DFT results

According to MACE-MPA-0 (machine-learned potential), Hf3Cr3As2P [P-6] (remark: doubtful: it relaxed to a cell whose proportions differ from the given one's by over 8%) has a conventional cell volume (Z = 1) of 137.3 Å³.
At the DFT (PBEsol) level, InGa [Cmcm] shows a unit cell volume of 175.5 Å³, a number of formula units Z of 4 and a volume per atom of 21.93 Å³.
At the PBE+U level, Rb2MnO2 [Pbcn] shows a conventional cell volume of 413.2 Å³ and a number of atoms in the cell of 20.
At the MACE-MPA-0 (machine-learned potential) level, InAl2N3 [P3m1] shows a unit cell volume (Z = 1) of 73.39 Å³.
At the r2SCAN+rVV10 level, MoPd6Zn [P4/mmm] shows a unit cell volume of 116.1 Å³, a number of formula units Z of 1 and a volume per atom of 14.51 Å³.
According to DFT (PBEsol), BaRh2Sn [R-3m] has a unit cell volume (hexagonal axes, Z = 3) of 294.9 Å³ and a volume per atom of 24.58 Å³.
According to LAK, V2MnAl [P4_2/mmc] has a unit cell volume (8 atoms) of 104.3 Å³.
At the optB86b-vdW level, beta-TeI shows a conventional cell volume of 620.8 Å³ and a number of atoms in the cell of 16.
According to DFT (PBEsol), EuCuAs [P-62m] has a unit cell volume of 172.2 Å³ and a number of formula units Z of 3.
At the OFR2 level, Nb4MoGa [P4/mcc] shows a volume of the conventional unit cell of 209.1 Å³ and a number of atoms in the cell of 12.
At the MACE-MPA-0 (machine-learned potential) level, Mg2CuAlTe4 [I-42m] shows a unit-cell volume of 500.7 Å³, a number of atoms in the cell of 16 and a volume per atom of 31.30 Å³.
According to r2SCAN+rVV10, PdBiSb [Pmn2_1] has a unit cell volume (6 atoms) of 149.8 Å³.